## CsPbBr3 [I4/mcm]
TPSS results
remark: doubtful: it includes the strain energy of another functional's geometry
E − E(Pnma): -2.68 meV atom⁻¹